DFT results

intermetallic TaMn₄Ru (space group No. 216)
functional: PBEsol
D(E) averaged from about 0.2 eV below to about 0.2 eV above E_F: 0.951 states/eV per atom
isotropic shear modulus μ (Hill approximation): 138.2 GPa
Young's modulus (Voigt–Reuss–Hill average): 359.6 GPa
stiffness matrix element C11: 468.1 GPa
stiffness matrix element C12: 216.9 GPa
stiffness matrix element C44: 147.4 GPa

InGaZnO₄ (indium gallium zinc oxide) (space group No. 10), vacancy-vacancy pair (V_{O}–V_{O}), chemically ordered alloy
functional: HSE06
(+2/0) defect level above the top of the valence band: 2.89 eV
(+2/0) defect level below the bottom of the conduction band: 0.10 eV

intermetallic HfTa₂Mo₃ (space group No. 123)
functional: r2SCAN
shortest Ta–Mo distance: 2.77 Å
shortest Hf–Mo distance: 2.87 Å

Fe₂S₃ (iron sulfide) (space group No. 12)
functional: PBEsol+SOC
magnetization M: 0.50 μB/atom

DyFe3(BO3)4 (space group P3121)
functional: r2SCAN+U
bulk modulus B_0: 166 GPa

CaCu2SnS4 (space group I-42m)
functional: r2SCAN
remark: signs depend on the cell's orientation
Pockels coefficient r41: 4.89 pm/V
Pockels coefficient r63: 1.88 pm/V

intermetallic Ca₃MgAu₄ (space group No. 123)
functional: r2SCAN
plasma frequency: 6.18 eV
root-mean-square Fermi velocity: 7.65 ×10⁵ m/s
ρ_0λ product: 10.9 ×10⁻¹⁶ Ω m²
lowest Drude plasma frequency: 5.80 eV
largest principal plasma frequency: 6.36 eV
product of bulk resistivity and mean free path (ρ_0λ) along the optimal axis: 10.7 ×10⁻¹⁶ Ω m²

Cs₂Mg₃SiAs₄ (space group No. 21)
functional: r2SCAN+rVV10
elastic stiffness C11: 72.9 GPa
elastic stiffness C12: 14.3 GPa
elastic stiffness C13: 15.3 GPa
elastic stiffness C22: 38.2 GPa
elastic stiffness C23: 13.2 GPa
elastic stiffness C33: 71.4 GPa